| crystal | symmetry | system | functional | result |
|---|---|---|---|---|
| monoclinic zirconium dioxide | P2<sub>1</sub>/c | nitrogen–nitrogen defect pair (N<sub>O</sub>–N<sub>O</sub>) | PBE0 | E<sub>bind</sub> for (N<sub>O</sub>–N<sub>O</sub>)<sup>+4</sup> formed from N<sub>O</sub><sup>+2</sup> + N<sub>O</sub><sup>+2</sup> (positive means attraction) 3.32 eV; E<sub>bind</sub> for (N<sub>O</sub>–N<sub>O</sub>)<sup>+3</sup> formed from N<sub>O</sub><sup>+1</sup> + N<sub>O</sub><sup>+2</sup> (positive means attraction) 3.71 eV; E<sub>bind</sub> for (N<sub>O</sub>–N<sub>O</sub>)<sup>+2</sup> formed from N<sub>O</sub><sup>+1</sup> + N<sub>O</sub><sup>+1</sup> (positive means attraction) 3.37 eV; E<sub>bind</sub> for (N<sub>O</sub>–N<sub>O</sub>)<sup>+1</sup> formed from N<sub>O</sub><sup>-1</sup> + N<sub>O</sub><sup>+2</sup> (positive means attraction) 2.34 eV; E<sub>bind</sub> for (N<sub>O</sub>–N<sub>O</sub>)<sup>-2</sup> formed from N<sub>O</sub><sup>-1</sup> + N<sub>O</sub><sup>-1</sup> (positive means attraction) -0.21 eV |
| HfO2 | Pca21 | Zr on Hf's site next to interstitial H | hybrid DFT (HSE06) | E<sub>bind</sub> for Fermi level at the host's own trapped hole's level (positive means attraction) 0.01 eV; E<sub>bind</sub> for E<sub>F</sub> = E<sub>v</sub> + E<sub>g</sub>/2 (positive means attraction) 0.01 eV; E<sub>bind</sub> for neutral defects (positive means attraction) 0.13 eV |
| HZO | Pc | tungsten–aluminum defect pair (W<sub>Hf</sub>–Al<sub>Zr</sub>), an ordered alloy | PBE0 | E<sub>bind</sub> for (Al<sub>Zr</sub>–W<sub>Hf</sub>)<sup>+2</sup> formed from Al<sub>Zr</sub><sup>0</sup> + W<sub>Hf</sub><sup>+2</sup> (positive means attraction) 0.39 eV; E<sub>bind</sub> for (Al<sub>Zr</sub>–W<sub>Hf</sub>)<sup>+1</sup> formed from Al<sub>Zr</sub><sup>-1</sup> + W<sub>Hf</sub><sup>+2</sup> (positive means attraction) 0.67 eV; E<sub>bind</sub> for (Al<sub>Zr</sub>–W<sub>Hf</sub>)<sup>0</sup> formed from Al<sub>Zr</sub><sup>-1</sup> + W<sub>Hf</sub><sup>+1</sup> (positive means attraction) 0.38 eV; E<sub>bind</sub> for (Al<sub>Zr</sub>–W<sub>Hf</sub>)<sup>-1</sup> formed from Al<sub>Zr</sub><sup>-1</sup> + W<sub>Hf</sub><sup>0</sup> (positive means attraction) 0.06 eV; E<sub>bind</sub> for (Al<sub>Zr</sub>–W<sub>Hf</sub>)<sup>-2</sup> formed from Al<sub>Zr</sub><sup>-1</sup> + W<sub>Hf</sub><sup>-1</sup> (positive means attraction) 0.12 eV; E<sub>bind</sub> for (Al<sub>Zr</sub>–W<sub>Hf</sub>)<sup>-3</sup> formed from Al<sub>Zr</sub><sup>-1</sup> + W<sub>Hf</sub><sup>-2</sup> (positive means attraction) 0.08 eV |
| 4H-silicon carbide | - | hydrogen–vacancy defect pair (H<sub>i</sub>–Va<sub>C</sub>) | DFT (r2SCAN) | E<sub>bind</sub> for (Va<sub>C</sub>–H<sub>i</sub>)<sup>+3</sup> formed from Va<sub>C</sub><sup>+2</sup> + H<sub>i</sub><sup>+1</sup> (positive means attraction) 0.84 eV; E<sub>bind</sub> for (Va<sub>C</sub>–H<sub>i</sub>)<sup>+1</sup> formed from Va<sub>C</sub><sup>0</sup> + H<sub>i</sub><sup>+1</sup> (positive means attraction) 2.70 eV; E<sub>bind</sub> for (Va<sub>C</sub>–H<sub>i</sub>)<sup>0</sup> formed from Va<sub>C</sub><sup>+1</sup> + H<sub>i</sub><sup>-1</sup> (positive means attraction) 2.41 eV; E<sub>bind</sub> for (Va<sub>C</sub>–H<sub>i</sub>)<sup>-1</sup> formed from Va<sub>C</sub><sup>0</sup> + H<sub>i</sub><sup>-1</sup> (positive means attraction) 1.63 eV |